Calculated properties

SnO on MoS2 by r2SCAN+rVV10 with HSE06 band edges (remark: this method failed a lab check: barrier for holes) => valence band step from SnO to MoS2 -0.00888 eV